compound	method	remark	result	expt.
Sn(100) on LaGaO3(120) (orthorhombic perovskite structure)	r²SCAN+rVV10 with HSE06 band edges	-	electron Schottky barrier 1.60 eV	-
ScP on GaN(000-1)	r²SCAN with HSE06 band edges	this method failed its lab check	electron Schottky barrier 0.10 eV; hole Schottky barrier 3.05 eV	-
Pd(111) on CaMoO4(001) (scheelite structure)	r²SCAN+rVV10 with HSE06 band edges	-	electron Schottky barrier 1.14 eV	-
NbSe₂(0001) [P6₃/mmc]/CsHgF₃(110) [Pm3̄m] interface	r²SCAN+rVV10 with HSE06 band edges	this method failed a lab check: a barrier's change between two metals on one substrate	electron Schottky barrier 0.676 eV; hole Schottky barrier 1.66 eV	-
Tm(101̄1) [P6₃/mmc]/CaF₂(111) [Fm3̄m] interface	r²SCAN+rVV10 with HSE06 band edges	this method failed a lab check: a barrier's change between two metals on one substrate; 4f levels left out	electron Schottky barrier 1.73 eV; hole Schottky barrier 7.77 eV	-
Ir/CdTe(110) contact	r²SCAN with HSE06 band edges	this method failed a lab check: a barrier's change between two contacts on one III–V crystal; this method failed a lab check: a barrier's change between two nitrides or other such compounds on Si or Ge	electron Schottky barrier 0.02 eV; hole Schottky barrier 1.23 eV	-
amorphous Nd0.6Hf0.4O1.7 on GaN	r²SCAN with hybrid band edges	a learned potential made the glass; this method failed a lab check: barrier for electrons; 4f levels left out	conduction band offset (Nd₀.₆Hf₀.₄O₁.₇ relative to GaN) 1.751 eV	-
CoSi₂/Si(110) contact, with segregated La	r²SCAN with HSE06 band edges	this method failed its lab check	electron Schottky barrier 0.36 eV; hole Schottky barrier 0.75 eV	-
Fm-3m Co2MnSi(111) on P-3m1 CaMg2As2(0001)	r²SCAN+rVV10 with HSE06 band edges	this method failed a lab check: a barrier's change between two metals on one substrate	electron Schottky barrier 0.42 eV; hole Schottky barrier 1.43 eV	-
RhSi on diamond(001)	r²SCAN with HSE06 band edges	this method failed its lab check	electron Schottky barrier 4.59 eV; hole Schottky barrier 0.70 eV	-
Cu(111)/Al₂O₃(112̄0) (corundum structure) stack	r²SCAN+rVV10 with HSE06 band edges	-	electron Schottky barrier 3.28 eV	Cu on Al2O3 (amorphous): Schottky barrier for electrons 3.6 eV (ALD film on (100) Si, not crystallized, internal photoemission)
Bi(0001)/C(001) (diamond structure) stack	r²SCAN+rVV10 with HSE06 band edges	-	electron Schottky barrier 3.83 eV	-
PtCoO₂(0001) [R3̄m]/Cu₂HgSiS₄(010) [Pmn2₁] interface	r²SCAN+rVV10 with HSE06 band edges	this method failed a lab check: a barrier's change between two metals on one substrate	electron Schottky barrier 0.83 eV; hole Schottky barrier 0.81 eV	-
Fm-3m Ag(100) on I41/amd CaCrO4(101), fit 2	r²SCAN+rVV10 with HSE06 band edges	this method failed a lab check: a barrier's change between two metals on one substrate	electron Schottky barrier 0.293 eV; hole Schottky barrier 3.27 eV	-
CoSi₂(111) [Fm3̄m]/Ta₂O₅(110) [C2/c] interface	r²SCAN+rVV10 with HSE06 band edges	this method failed a lab check: a barrier's change between two metals on one substrate	electron Schottky barrier 1.18 eV; hole Schottky barrier 3.51 eV	-
Zr(0001)/BiOCl(001) (matlockite type) stack	r²SCAN+rVV10 with HSE06 band edges	-	electron Schottky barrier 0.54 eV	-
NbRu(101) [P4/mmm]/Mg₃P₂(110) [Ia3̄] interface	r²SCAN+rVV10 with HSE06 band edges	this method failed a lab check: a barrier's change between two metals on one substrate	electron Schottky barrier 0.11 eV; hole Schottky barrier 2.12 eV	-
Tm/InAs(001) contact	r²SCAN with HSE06 band edges	this method failed a lab check: a barrier's change between two contacts on one III–V crystal; this method failed a lab check: a barrier's change between two nitrides or other such compounds on Si or Ge; 4f levels left out	electron Schottky barrier -0.32 eV; hole Schottky barrier 0.56 eV	-
VN/BAs(110) contact	r²SCAN with HSE06 band edges	this method failed a lab check: a barrier's change between two contacts on one III–V crystal; this method failed a lab check: a barrier's change between two nitrides or other such compounds on Si or Ge	electron Schottky barrier 1.55 eV; hole Schottky barrier 0.210 eV	-
ZrTe(101̄0) [P6̄m2]/CdTe(110) [F4̄3m] interface	r²SCAN+rVV10 with HSE06 band edges	this method failed a lab check: a barrier's change between two metals on one substrate	electron Schottky barrier 0.48 eV; hole Schottky barrier 0.81 eV	-
amorphous Ti0.8Nb0.2O2.1 on SiGe3	r²SCAN with hybrid band edges	a learned potential made the glass; this method failed its lab check	conduction band offset (Ti₀.₈Nb₀.₂O₂.₁ relative to SiGe₃) 0.629 eV; valence band offset (hole barrier) 3.224 eV	-
ErAs/Ge(110) contact	r²SCAN with HSE06 band edges	this method failed its lab check; 4f levels left out	electron Schottky barrier 0.50 eV; hole Schottky barrier 0.16 eV	-
Mo(110) on In2O3(0001) (corundum structure)	r²SCAN+rVV10 with HSE06 band edges	-	electron Schottky barrier -1.29 eV	-
Co₂MnSn(110) [Fm3̄m]/AlAs(110) [F4̄3m] interface	r²SCAN+rVV10 with HSE06 band edges	this method failed a lab check: a barrier's change between two metals on one substrate	electron Schottky barrier 0.44 eV; hole Schottky barrier 1.54 eV	-